* L10 NiFe [P4/mmm]: r2SCAN lowest optical phonon frequency at Γ (imaginary shown as negative) 212.8 cm⁻¹